{"compound": "Rh6Al6SiGe2", "space_group": "No. 148", "method": "r2SCAN", "unit cell volume (hexagonal axes, Z = 3) [Å³]": 681.6}
{"compound": "CdPbF6", "space_group": "No. 148", "method": "PBEsol", "unit cell volume (hexagonal axes, 24 atoms) [Å³]": 391.4}
{"compound": "beta-brass (CuZn)", "space_group": "Pm-3m", "method": "optB88-vdW", "unit cell volume [Å³]": 26.53, "number of atoms in the cell": 2, "volume per atom [Å³]": 13.26}
{"compound": "TiAgCu4", "space_group": "No. 216", "method": "PBEsol", "unit cell volume [Å³]": 310.8, "number of formula units Z": 4}